Simulation summary

Compound & Symmetry & Case & Theory & Remark & Result \\
\hline
non-crystalline Si:H (92 at.% Si and 8 at.% H, 2.207 g/cm3) & - & - & r²SCAN+rVV10 & a learned potential made the glass & glass-limit thermal conductivity at 300 K from Cahill's formula 1.0 W m⁻¹ K⁻¹; high-T Cahill-Watson-Pohl minimum thermal conductivity 1.3 W m⁻¹ K⁻¹; longitudinal sound velocity 7.50 km s⁻¹; S-wave velocity 4.40 km s⁻¹ \\
Ca2MnAs2 & Cmc21 & - & r²SCAN shifted to the HSE06 gap & - & RI (long-wavelength limit) 2.90; electronic part of the relative permittivity (ε$_{el}$) 8.42; real refractive index (589 nm) 3.59; birefringence Δn at long wavelengths 0.048; birefringence Δn at 589 nm 0.140; lowest photon energy with direct absorption coefficient α$_{dir}$ ≥ 1 μm⁻¹ 2.13 eV \\
orthorhombic Cu$_3$O$_4$ & No. 72 & - & r2SCAN meta-GGA & - & average Cu Bader charge 1.29 e; average O Bader charge -0.97 e \\
triphylite (FeLiPO$_4$) & - & - & r²SCANh & - & calculated electronic band gap 3.0 eV \\
tetragonal SnNiCa & No. 129 & - & PET-OMat-S (machine-learned potential) & - & lowest optical phonon frequency at Γ (imaginary shown as negative) 38.14 cm-1 \\
monoclinic AlC$_4$N$_2$H$_4$Br$_3$ & No. 15 & - & r²SCAN+rVV10 & - & formation energy per atom -0.4 eV per atom \\
triclinic V$_4$O$_5$F$_7$ & No. 1 & - & r²SCAN+U & - & first-neighbor distance r(V–O) 1.60 Å; first-neighbor distance r(V–F) 1.89 Å \\
ScSi(001) contact to TeO$_2$(100) & - & - & r²SCAN+rVV10 with HSE06 band edges & this method failed a lab check: a barrier's change between two metals on one substrate & n-type Schottky barrier 0.98 eV; p-type Schottky barrier 3.14 eV \\
orthorhombic AgGdBaSe$_2$S & No. 63 & - & r²SCAN+rVV10 & - & m$_h$* along a 0.45 m_e; b-axis hole mass m$_h$,b 0.93 m_e; hole effective mass along the c axis 1.5 m_e \\
rhombohedral BiCaO$_3$ & No. 146 & - & r2SCAN meta-GGA & - & valence-band Fröhlich constant 4.39; E$_{bind}$ of the hole polaron 261 meV; mean energy of the longitudinal polar phonons 56 meV \\
NaInS$_2$(10$\bar{1}$4) covered by TiGe$_2$(111) & - & - & r²SCAN+rVV10 & this method failed a lab check: work of separation & interface separation energy 0.40 J m⁻² \\
ZrAuCuIn & F-43m & - & HSE06 hybrid DFT & - & DOS within ~0.2 eV of E$_F$ 0.316 states/eV per atom; mean Fermi speed 7.475 10⁵ m/s; polycrystalline shear modulus in the Voigt-Reuss-Hill approximation 40.38 GPa; VRH-averaged elastic modulus E 109.8 GPa; elastic stiffness coefficient c$_{11}$ 154.3 GPa; elastic stiffness coefficient c$_{12}$ 117.8 GPa \\
Lu2Si2O7 & P21/c & - & r2SCAN meta-GGA & - & static k value 9 \\
Ba3SrNb2O9 & P-3m1 & - & r2SCAN meta-GGA & - & formation energy per atom -3.2 eV per atom \\
trigonal Sc$_2$Te$_3$ & No. 163 & - & r²SCAN+rVV10 & - & Pugh's ratio B/G 1.49; compressional wave velocity 3.90 km s⁻¹; shear wave velocity 2.32 km s⁻¹; mean sound speed 2.57 km s⁻¹; T$_{Debye}$ 246 K; κ$_{min}$ 0.49 W m⁻¹ K⁻¹ \\
SiHBr3 & P63 & at 4 GPa & HSE06+BSE & - & lowest direct exciton binding energy 0.878 eV; photon energy of the first optically allowed exciton resonance 4.949 eV; refractive index at λ = 589 nm from the Bethe–Salpeter equation 2.055 \\